First-principles data

With r²SCAN+SOC, we obtain for IrGe (Pnma) a cell volume V (Z = 4) of 125.0 Å³. Calculations on Cu3NiAl6 (Amm2) with PBEsol yield a cell volume V (20 atoms) of 269.5 Å³ and a volume per atom of 13.47 Å³.